Within r2SCAN+rVV10, SnMnS₄ in P2/m, No. 10 is found to have an energy above hull of 50 meV/atom, a cohesive energy of 3.82 eV/atom, a density of 3.97 g/cm³ and a formation energy with spin-orbit coupling of -0.608 eV/atom. Within r2SCAN+rVV10, ordered BiOI₀.₅Br₀.₅ in P4mm, No. 99 is found to have an energy above hull of 4 meV/atom, a cohesive energy of 3.48 eV/atom, a density of 7.99 g/cm³ and a formation energy with spin-orbit coupling of -1.036 eV/atom. Ga₂S₃ in P2₁/c, No. 14 was studied in DFT (r2SCAN), where its energy above hull equals 58 meV/atom, its cohesive energy equals 3.66 eV/atom and its density equals 3.33 g/cm³. In experiments on Ga2S3 (Cc), the cohesive energy is 3.92 eV per atom (heats of formation). In experiments on Ga2S3 (β), the density is 3.63 g/cm³ (300 K). NbInF₆ in R3̄m, No. 166 was studied in DFT (r2SCAN), where its energy above hull equals 46 meV/atom, its cohesive energy equals 4.75 eV/atom and its density equals 3.86 g/cm³.